Simulation summary

At the HSE06 hybrid DFT level, the Agᵢ defect in a-In–Ga–Zn–O (14.3 at.% In, 14.3 at.% Ga, 14.3 at.% Zn and 57.1 at.% O) (mean across sites) (remark: this method failed its lab check; a learned potential made the glass) shows a transition level below conduction band (+3/+2) of 2.12 eV, a transition level above valence band (+2/+1) of 0.85 eV, a transition level below conduction band (+2/+1) of 1.84 eV, a transition level above valence band (+3/+1) of 0.71 eV and a transition level below conduction band (+3/+1) of 1.98 eV.